HfSBr (R3m) by r2SCAN+rVV10 -> cell volume (hexagonal axes) 208.9 Å³, number of atoms in the cell 9
Hf2Pt2AlSb (I-42d) by r2SCAN -> unit cell volume 492.1 Å³, number of formula units Z 4